Calculations on Ba4RhAsBr2 (P2/m) with r2SCAN+rVV10 shifted to the HSE06 gap yield a calculated absorption threshold measured from the band-gap energy of 0.37 eV, a direct absorption onset at α = 10 μm⁻¹ of 1.94 eV, a direct optical absorption coefficient α at λ = 589 nm of 17 per μm and an ideal solar cell efficiency for a 0.5 μm thick absorber with direct absorption only of 22.0 %.
With mTASK, we obtain for C₅N₄ (R3c) (+3% biaxial strain in the (11-20) plane) (remark: doubtful) a m_h* (harmonic average over directions) of 4.120 m₀.